r2SCAN+SOC run on MgWRh2 [P4/mmm] finished: unit cell volume = 59.01 Å³, number of formula units Z = 1
r2SCAN run on KAgFeTe2 [I-4m2, tetragonal] finished: unit cell volume (10 atoms) = 293.6 Å³
PBE run on Zr2TiSi3O12 [P2] finished: unit cell volume = 296.6 Å³, number of atoms in the cell = 18, volume per atom = 16.48 Å³
PBE run on Cr2RhPt5 [I4/mmm, tetragonal] finished: unit cell volume = 236.0 Å³, number of formula units Z = 2
PBEsol run on La2Li2HfZrPt4 [C222, orthorhombic] finished: unit cell volume = 407.8 Å³, number of formula units Z = 2
r2SCAN+D3(BJ)-ATM run on BiSb3Se4Te2 [Cm, monoclinic] finished: unit cell volume (Z = 2) = 595.2 Å³, volume per atom = 29.76 Å³
r2SCAN run on Sc2BiSbS4 [C2, monoclinic] finished: unit cell volume (Z = 2) = 388.5 Å³, volume per atom = 24.28 Å³
LDA run on CaScSeS [R3m] finished: unit cell volume (hexagonal axes) = 239.0 Å³, number of atoms in the cell = 12, volume per atom = 19.92 Å³